We ran DFT (PBE) on Li2MgSn (Fm-3m) and found that its unit cell volume (Z = 4) is 298.9 Å³.

When Pb4TeSe3 (Pm-3m) is calculated with r2SCAN meta-GGA, the unit cell volume is 247.8 Å³ and the number of formula units Z is 1.